Simulation summary

MnZrSe₃ in No. 11 / r²SCAN+rVV10 / band gap pressure coefficient: -74.1 meV/GPa / calculated volume deformation potential of the band gap aV: 3.58 eV / calculated dE_g^dir/d ln V: 4.12 eV / d ln M/d ln V: 0.19 / bulk modulus: 48.3 GPa
C8H8CdN4S2 in C2/c / r²SCAN+rVV10 / band gap pressure coefficient: 10.2 meV/GPa / calculated volume deformation potential of the band gap aV: -0.17 eV / calculated dE_g^dir/d ln V: -0.19 eV / bulk modulus: 16.4 GPa
BeZnSi₂P₄ in No. 82 / r²SCAN / band gap pressure coefficient: -21.9 meV/GPa / calculated volume deformation potential of the band gap aV: 2.12 eV / calculated dE_g^dir/d ln V: 2.21 eV / bulk modulus: 96.6 GPa
CsScP₂S₇ in No. 5 / r²SCAN+rVV10 / band gap pressure coefficient: -8.6 meV/GPa / calculated volume deformation potential of the band gap aV: 0.15 eV / calculated dE_g^dir/d ln V: 0.15 eV / bulk modulus: 17.5 GPa
C12H4N2S2 in P-1 / r²SCAN+rVV10 / band gap pressure coefficient: -202 meV/GPa / calculated volume deformation potential of the band gap aV: 2.46 eV / calculated dE_g^dir/d ln V: 2.50 eV / bulk modulus: 12.2 GPa
CaYF₅ in No. 15 / r²SCAN / band gap pressure coefficient: 24.6 meV/GPa / calculated volume deformation potential of the band gap aV: -2.01 eV / calculated dE_g^dir/d ln V: -2.01 eV / bulk modulus: 81.8 GPa
layered Li₂MnO₃ / r²SCAN+U / band gap pressure coefficient: 26.9 meV/GPa / calculated volume deformation potential of the band gap aV: -3.36 eV / calculated dE_g^dir/d ln V: -3.54 eV / d ln M/d ln V: 0.29 / bulk modulus: 125 GPa
Si in Cm / r²SCAN / band gap pressure coefficient: -14.8 meV/GPa / calculated volume deformation potential of the band gap aV: 1.29 eV / calculated dE_g^dir/d ln V: 1.29 eV / bulk modulus: 87.1 GPa; vs experimental value: Si (Fd-3m): pressure slope of the gap -14.1 meV/GPa, bulk modulus 97.9 GPa (298 K, adiabatic, Voigt-Reuss-Hill average)
Cs3RbAu2P2 in Pm / r²SCAN+rVV10 / band gap pressure coefficient: -56.7 meV/GPa / calculated volume deformation potential of the band gap aV: 1.22 eV / calculated dE_g^dir/d ln V: 1.11 eV / bulk modulus: 21.5 GPa
Ag₂SiTeS₄ in No. 1 / r²SCAN+rVV10 / band gap pressure coefficient: -15.1 meV/GPa / calculated volume deformation potential of the band gap aV: 0.56 eV / bulk modulus: 37.2 GPa
InIrSe₃ in No. 148 / r²SCAN+rVV10 / band gap pressure coefficient: 118 meV/GPa / calculated volume deformation potential of the band gap aV: -5.90 eV / bulk modulus: 49.9 GPa
Ca₅As₄P₄ in No. 12 / r²SCAN / band gap pressure coefficient: -26.7 meV/GPa / calculated volume deformation potential of the band gap aV: 1.37 eV / calculated dE_g^dir/d ln V: 1.54 eV / bulk modulus: 51.2 GPa